compound	space group	method	result
Co3InSn5	C2/m	r2SCAN	resistivity times mean free path along worst axis 44.9 ×10⁻¹⁶ Ω m²; spin polarisation of current 90 %
AuFO	R-3	r2SCAN	highest polar longitudinal frequency 682 cm-1